First-principles data

Within r2SCAN+U, Na3NiGa2O6 (C2/m) is found to have a computed VBM–CBM gap of 0.9 eV.

Within HSE, CmSi3N5 (P212121) is found to have a computed VBM–CBM gap of 4.8 eV.

BaIn3Bi4 (C2/m) was studied in r2SCAN+rVV10, where its computed VBM–CBM gap equals 0.0 eV.

PbBiO2At (I4mm) was studied in HSE, where its computed VBM–CBM gap equals 1.9 eV.

When HgCl2 (Pnma) is measured, the band gap is 4.4 eV. Within r2SCANh, HgCl2 (Pnma) (on the r2SCAN+rVV10 structure) is found to have a computed VBM–CBM gap of 4.0 eV.

Within HSE, RbSmCdSe3 (Cmcm) (remark: 4f levels left out) is found to have a computed VBM–CBM gap of 2.9 eV.

Cs2GeCl6 (Fm-3m) was studied in HSE, where its computed VBM–CBM gap equals 3.5 eV.

PKU-5 (Al4B6O15) was studied in DD-r2SCANH, where its computed VBM–CBM gap equals 10.1 eV.

Within r2SCAN+rVV10, Cs2Pb3S4 (C2/c) is found to have a computed VBM–CBM gap of 1.6 eV.

Within HSE, CsTiSeS2(100) surface (P-1) (16.1 Å slab) is found to have a computed VBM–CBM gap of 1.9 eV.

Ti2Te (Cmcm) was studied in HSE03, where its computed VBM–CBM gap equals 0.0 eV.

dysprosium pyrogermanate (C2/m) was studied in HSE (remark: 4f levels left out), where its computed VBM–CBM gap equals 5.8 eV.